First-principles data

| formula | space group | system | theory | remark | result |
|---|---|---|---|---|---|
| GaBP<sub>2</sub> | P-4m2 | same cell size and shape as GaBAs<sub>2</sub> | GGA-PBEsol | doubtful | direction-averaged optical dielectric constant 11.57; directionally averaged long-wavelength refractive index 3.401 |
| LiMnVF6 | P42nm | - | r2SCAN+U | - | mean Li extraction potential from full to zero Li content 4.26 V |